Calculated properties

O2 Si1 (No. 12) by DFT-r2SCAN => E_above_hull 20 meV/atom, E_coh per atom 6.45 eV/atom, ρ 1.68 g/cm³ [measured: O2 Si1 (hexagonal quartz-like): density = 2.65 g/cm³; O2 Si1 (quartz, P3121): cohesive energy = 446 kcal/mol (298 K)]
Ag1 K1 Na1 P1 (No. 11) by r2SCAN+rVV10 shifted to the HSE06 gap => n(0) 2.69, electronic dielectric constant 7.23, refractive index n (λ = 589 nm) 3.56, long-wavelength birefringence 0.609, birefringence at a wavelength of 589 nm 1.777, direct optical absorption onset E_onset at 1 μm⁻¹ 1.97 eV
Cs4 Cu1 O2 Rb1 Te1 (No. 123), sheared by +1.12% between the [110] and [001] axes by DFT-HSE06 => calculated energy gap 1.96 eV
Ca1 N2 O1 W1 (No. 26) by DFT-r2SCAN (remark: has imaginary modes; without LO-TO splitting) => highest optical phonon frequency at Γ 1002 cm⁻¹